First-principles data

Q: What does PET-OMat-S (machine-learned potential) give for Np [Pnma]?
A: The unit cell volume (8 atoms) is 147.6 Å³.

Task: estimate the r2SCAN result for SrBiO3 [C2/m].
Answer: unit cell volume 313.7 Å³ and number of atoms in the cell 20